Q: What does AM05 give for CaZn (space group Cmcm)?
A: The calculated Eg is 0.00 eV.

Task: estimate the DFT (r2SCAN) result for Ti4AgS8 (space group No. 216).
Answer: wavelength at the reflectance minimum 420 nm and dip reflectance 26 %